Computed values

Compound & Symmetry & Case & Theory & Remark & Result \\
\hline
alpha-quartz silicon dioxide & - & vacancy-carbon pair (v$_{Si}$–C$_{Si}$) & PBE0 & C_Si–v_Si(-4) may not be converged; C_Si–v_Si can rearrange into a lower defect; v_Si(-4) may not be converged & binding energy (positive if they attract) (C_Si(0) + v_Si(-4) → C_Si–v_Si(-4)) 0.92 eV \\
gallium(III) nitride & - & zinc-beryllium pair (Zn$_{Ga}$–Be$_{Ga}$) & hybrid DFT (HSE06) & - & binding energy (positive if they attract) (Fermi level at mid-gap) -0.45 eV; binding energy (positive if they attract) (Fermi level at the conduction band's bottom) -0.45 eV; binding energy (positive if they attract) (between neutral defects) 0.26 eV \\
aluminum nitride & - & zirconium-zirconium pair (Zr$_{Al}$–Zr$_{Al}$) & DFT (r2SCAN) & - & binding energy (positive if they attract) (Zr_Al(+1) + Zr_Al(+1) → Zr_Al–Zr_Al(+2)) -0.55 eV; binding energy (positive if they attract) (Zr_Al(0) + Zr_Al(+1) → Zr_Al–Zr_Al(+1)) 0.64 eV; binding energy (positive if they attract) (Zr_Al(0) + Zr_Al(0) → Zr_Al–Zr_Al(0)) 1.25 eV; binding energy (positive if they attract) (Zr_Al(-1) + Zr_Al(0) → Zr_Al–Zr_Al(-1)) 1.68 eV; binding energy (positive if they attract) (Zr_Al(-1) + Zr_Al(-1) → Zr_Al–Zr_Al(-2)) 1.40 eV \\
gallium(III) arsenide & - & vacancy-tellurium pair (v$_{As}$–Te$_{As}$) & DFT (r2SCAN) & Te_As–v_As can rearrange into a lower defect; v_As can rearrange into a lower defect & binding energy (positive if they attract) (Te_As(+1) + v_As(+1) → Te_As–v_As(+2)) 0.10 eV \\
HfSiO4 & I41/amd & Al on Si's site next to F on O's site & hybrid DFT (HSE06) & Al_Si–F_O(-2) has rearranged away from the named sites; the host may rearrange around Al_Si–F_O(-2); the host may rearrange around F_O(-1) & binding energy (positive if they attract) (Fermi level at the conduction band's bottom) -0.73 eV \\
4H-silicon carbide & P6$_{3}$mc, No. 186 & phosphorus-arsenic pair (P$_{C}$–As$_{Si}$) & hybrid DFT (HSE06) & As_Si–P_C(0) can rearrange into a lower defect & binding energy (positive if they attract) (As_Si(+1) + P_C(+1) + 2 e⁻ → As_Si–P_C(0)) 0.72 eV \\
zinc-blende InP & F-43m & Cd on In's site next to a vacancy of P & DFT (r2SCAN) & - & binding energy (positive if they attract) (Cd_In(-1) + v_P(+3) → Cd_In–v_P(+2)) 1.22 eV; binding energy (positive if they attract) (Cd_In(-1) + v_P(+1) → Cd_In–v_P(0)) 0.76 eV \\
monoclinic ZrO2 & P21/c & Al on Zr's site next to Sr on Zr's site & hybrid DFT (HSE06) & - & binding energy (positive if they attract) (Al_Zr(-1) + Sr_Zr(-2) → Al_Zr–Sr_Zr(-3)) 0.24 eV \\
ordered Hf$_{0.5}$Zr$_{0.5}$O$_{2}$ & Pc, No. 7 & lanthanum-lanthanum pair (La$_{Hf}$–La$_{Hf}$), chemically ordered alloy & PBE0 & the host may rearrange around La_Hf–La_Hf(0); La_Hf–La_Hf can rearrange into a lower defect & binding energy (positive if they attract) (La_Hf(0) + La_Hf(0) → La_Hf–La_Hf(0)) 0.54 eV \\
m-hafnium dioxide & - & tin-nitrogen pair (Sn$_{Hf}$–N$_{O}$) & hybrid DFT (HSE06) & the host may rearrange around N_O–Sn_Hf(+5); N_O(+5) may not be converged & binding energy (positive if they attract) (N_O(+5) + Sn_Hf(0) → N_O–Sn_Hf(+5)) -0.03 eV \\
magnesia & - & hydrogen-aluminum pair (H$_{i}$–Al$_{Mg}$) & DFT (r2SCAN) & - & binding energy (positive if they attract) (Al_Mg(+1) + H_i(+1) → Al_Mg–H_i(+2)) -0.33 eV; binding energy (positive if they attract) (Al_Mg(+1) + H_i(-1) → Al_Mg–H_i(0)) 0.71 eV \\
rutile stannic oxide & P4$_{2}$/mnm, No. 136 & zinc-nitrogen pair (Zn$_{Sn}$–N$_{O}$) & hybrid DFT (HSE06) & - & binding energy (positive if they attract) (N_O(+2) + Zn_Sn(0) → N_O–Zn_Sn(+2)) 5.33 eV; binding energy (positive if they attract) (N_O(0) + Zn_Sn(0) → N_O–Zn_Sn(0)) 2.25 eV; binding energy (positive if they attract) (N_O(0) + Zn_Sn(-2) → N_O–Zn_Sn(-2)) -0.01 eV \\
wurtzite beryllia & P6$_{3}$mc, No. 186 & hydrogen-vacancy pair (H$_{i}$–v$_{O}$) & PBE0 & - & binding energy (positive if they attract) (v_O(+2) + H_i(+1) → v_O–H_i(+3)) -1.13 eV; binding energy (positive if they attract) (v_O(0) + H_i(-1) → v_O–H_i(-1)) 0.73 eV; binding energy (positive if they attract) (v_O(-2) + H_i(-1) → v_O–H_i(-3)) 0.75 eV \\
c-boron nitride & - & vacancy-carbon pair (v$_{B}$–C$_{N}$) & hybrid DFT (HSE06) & C_N–v_B(+1) can rearrange into a lower defect; C_N–v_B can rearrange into a lower defect & binding energy (positive if they attract) (Fermi level at the valence band's top) 1.71 eV \\
cubic boron arsenide & F$\bar{4}$3m, No. 216 & vacancy-silicon pair (v$_{As}$–Si$_{As}$) & DFT (r2SCAN) & Si_As–v_As(-2) can rearrange into a lower defect; v_As(-1) can rearrange into a lower defect & binding energy (positive if they attract) (Si_As(-1) + v_As(-1) → Si_As–v_As(-2)) -0.42 eV \\
zircon-type ZrSiO$_{4}$ & - & vacancy-phosphorus pair (v$_{Si}$–P$_{Si}$) & hybrid DFT (HSE06) & P_Si–v_Si can rearrange into a lower defect; v_Si can rearrange into a lower defect & binding energy (positive if they attract) (Fermi level at mid-gap) 1.07 eV \\